First-principles data

* alpha-PrB3O6, (010) surface plane, top layer 2 B, then 2 O: DFT (r2SCAN) surface energy γ 0.68 J m-2
* LiSc4Pt3 [I4/mmm], (101) surface: DFT (r2SCAN) surface energy γ 1.34 J m-2
* Ti4VPd3 [P4/mmm], (110) surface, 6.1 Å film: DFT (LDA) (remark: doubtful: it includes the strain energy of another functional's geometry) surface energy γ 2.29 J m-2
* NaSbBr4 [C2/c], (010) surface plane: r2SCAN+rVV10 surface energy γ 0.10 J m-2
* Ga3Mo(NO2)4(NO3)16 [P1], (-111) surface plane: r2SCAN+rVV10 (remark: perhaps lowered by a distortion) surface energy γ 0.50 J m-2
* Fe2Zn [Immm], (013) surface: DFT (r2SCAN) surface energy γ 1.93 J m-2
* HfTa2Fe2CuInSb2 [Imm2], (110) surface plane, no spin: DFT (r2SCAN) surface energy γ 2.14 J m-2
* Sr2Ga2S5 (strontium gallium sulfide) [Pbca], (021) surface plane: DFT (r2SCAN) surface energy γ 0.62 J m-2
* Ta3CoB5 (tantalum cobalt boride) [P-62c], (30-34) surface plane, no spin: DFT (r2SCAN) surface energy γ 2.95 J m-2
* Ca2CuFeO3S [P4/nmm], (102) surface plane: DFT (r2SCAN) surface energy γ 0.82 J m-2
* Dy5Ga2Sn9 intermetallic [Immm], (112) surface plane: DFT (r2SCAN) (remark: perhaps lowered by a distortion) surface energy γ 0.81 J m-2
* MoFeSi [Pnma], (112) surface: DFT (r2SCAN) surface energy γ 2.20 J m-2